Calculated properties

MoWCu2Rh2 in #44; PBEsol (remark: without LO-TO splitting); highest Γ-point phonon frequency 409 1/cm